DFT results

| formula | space group | system | theory | result |
|---|---|---|---|---|
| ReMo3Se8 | P-6m2, No. 187 | - | r²SCAN+D3(BJ) | lowest optical phonon frequency at Γ (imaginary shown as negative) 17.53 cm⁻¹ |
| Ti3Ge | Pm-3n, No. 223 | - | r²SCAN | lowest optical phonon frequency at Γ (imaginary shown as negative) 138.4 cm⁻¹ |
| TaNbCN | P-6m2 | - | SevenNet-0 (machine-learned potential) | lowest optical phonon frequency at Γ (imaginary shown as negative) 64.24 cm⁻¹ |
| ordered Rb2S0.5Se0.5 | R-3m, No. 166 | - | r²SCAN | lowest optical phonon frequency at Γ (imaginary shown as negative) 42.22 cm⁻¹; average κL at 300 K 1.792 W m⁻¹ K⁻¹; κ_lat ⊥ c at 300 K 1.805 W m⁻¹ K⁻¹; κL along the c axis at 300 K 1.766 W m⁻¹ K⁻¹; κl,avg (300 K, no isotope scattering) 1.799 W m⁻¹ K⁻¹ |
| Co2NiAl2 | R3m, No. 160 | - | GGA-PBEsol | lowest optical phonon frequency at Γ (imaginary shown as negative) 187.0 cm⁻¹ |
| epsilon-Ti2N | - | - | HSE | lowest optical phonon frequency at Γ (imaginary shown as negative) 72.24 cm⁻¹ |
| SrMg2H6 | P-31m, No. 162 | -2.25% biaxial strain in the (11-20) plane, other dimensions held | GGA-PBEsol | lowest optical phonon frequency at Γ (imaginary shown as negative) -81.49 cm⁻¹ |
| Ga4C3 | R-3m, No. 166 | +0.8% biaxial strain in the (0001) plane | HSE | lowest optical phonon frequency at Γ (imaginary shown as negative) 99.70 cm⁻¹ |
| Pb3CdTe4 | P4/mmm, No. 123 | - | GFN1-xTB (tight binding) | lowest optical phonon frequency at Γ (imaginary shown as negative) 25.95 cm⁻¹ |
| GaP | I4/m, No. 87 | at 1 GPa | PET-MAD-S 1.6 (machine-learned potential) | lowest optical phonon frequency at Γ (imaginary shown as negative) 18.57 cm⁻¹ |
| BaSeSO6 | R3, No. 146 | - | r²SCAN+D3(BJ) | lowest optical phonon frequency at Γ (imaginary shown as negative) 54.87 cm⁻¹ |
| CuHg2InSe4 | I-42m, No. 121 | on the lattice of CuHg2GaSe4 | GGA-PBEsol | lowest optical phonon frequency at Γ (imaginary shown as negative) 23.02 cm⁻¹ |
| BaSr2Sb2 | P-3m1, No. 164 | - | r²SCAN | lowest optical phonon frequency at Γ (imaginary shown as negative) 63.84 cm⁻¹ |
| FrTl2TaO4 | I-42m, No. 121 | - | HSE | lowest optical phonon frequency at Γ (imaginary shown as negative) -54.40 cm⁻¹ |
| KNa2Au3P2 | R-3m, No. 166 | +4.5% shear strain between [1-100] and [0001] | HSE | lowest optical phonon frequency at Γ (imaginary shown as negative) 32.03 cm⁻¹ |
| FeCoS2 | P-4m2 | on the lattice of MnCoS2 | r²SCAN+rVV10 | lowest optical phonon frequency at Γ (imaginary shown as negative) 237.3 cm⁻¹ |
| TaMoAu2 | Pmmm, No. 47 | - | MACE-MPA-0 (machine-learned potential) | lowest optical phonon frequency at Γ (imaginary shown as negative) 72.72 cm⁻¹ |
| ZrNiAuAl | P-3m1 | - | GGA-PBEsol | lowest optical phonon frequency at Γ (imaginary shown as negative) 92.23 cm⁻¹; phonon-limited basal-plane resistivity at 300 K 28.76 μΩ cm; ρc (phonon-limited, 300 K) 75.30 μΩ cm; electron-phonon coupling strength λ 0.297; mean free path of electrons at 300 K 6.165 nm |
| InGa3P2As2 | R3m | - | PET-OMat-S (machine-learned potential) | lowest optical phonon frequency at Γ (imaginary shown as negative) 40.56 cm⁻¹ |
| TiMoSSe3 | P3m1 | +1.6% biaxial strain in the (0001) plane, other dimensions held | r²SCAN+D3(BJ) | lowest optical phonon frequency at Γ (imaginary shown as negative) 24.21 cm⁻¹ |
| BaSiTe3 | P-1 | - | r²SCAN | lowest optical phonon frequency at Γ (imaginary shown as negative) 36.15 cm⁻¹; orientationally averaged electronic relative permittivity εr,∞ 7.016; zero-frequency electronic refractive index (directional average) 2.649 |
| D019 Fe3Sn | - | +2.4% biaxial strain in the (0001) plane | MACE-MPA-0 (machine-learned potential) | lowest optical phonon frequency at Γ (imaginary shown as negative) 65.14 cm⁻¹ |
| YCu2Al3 | P6/mmm, No. 191 | +3% shear strain between [0001] and [11-20] | r²SCAN | lowest optical phonon frequency at Γ (imaginary shown as negative) 124.8 cm⁻¹ |
| Ra2ZnF6 | P-3m1, No. 164 | - | GGA-PBEsol | lowest optical phonon frequency at Γ (imaginary shown as negative) 53.28 cm⁻¹; orientationally averaged electronic relative permittivity εr,∞ 2.814; zero-frequency electronic refractive index (directional average) 1.677; birefringence n∥ − n⊥ relative to the optic axis -0.010 |
| ordered Mg0.75Cd0.25S0.25Te0.75 | R3m, No. 160 | - | PBEsol+D3(BJ) | lowest optical phonon frequency at Γ (imaginary shown as negative) 38.37 cm⁻¹ |
| ordered In0.8Al0.2As | I-4m2, No. 119 | - | GGA-PBEsol | lowest optical phonon frequency at Γ (imaginary shown as negative) 43.16 cm⁻¹ |
| rhombohedral Bi | - | +1.6% biaxial strain in the (11-20) plane, other dimensions held | GGA-PBEsol | lowest optical phonon frequency at Γ (imaginary shown as negative) 67.78 cm⁻¹ |
| BaSrPtGe | R3m, No. 160 | - | GGA-PBEsol | lowest optical phonon frequency at Γ (imaginary shown as negative) 66.37 cm⁻¹; phonon-limited basal-plane resistivity at 300 K 43.28 μΩ cm; ρc (phonon-limited, 300 K) 956.0 μΩ cm; electron-phonon coupling strength λ 0.274; mean free path of electrons at 300 K 9.452 nm |
| Ga6BAs7 | R3m, No. 160 | on the lattice of Al6BAs7 | r²SCAN | lowest optical phonon frequency at Γ (imaginary shown as negative) 38.30 cm⁻¹ |
| Ta2Zr3 | Fmmm, No. 69 | on the lattice of Ta2Nb3 | GGA-PBEsol | lowest optical phonon frequency at Γ (imaginary shown as negative) 27.64 cm⁻¹ |
| Fe5Co6Pb | Immm, No. 71 | - | MACE-MPA-0 (machine-learned potential) | lowest optical phonon frequency at Γ (imaginary shown as negative) 85.09 cm⁻¹ |
| ZrRuAuZn | Pmmm, No. 47 | - | SevenNet-l3i5 (machine-learned potential) | lowest optical phonon frequency at Γ (imaginary shown as negative) 66.00 cm⁻¹ |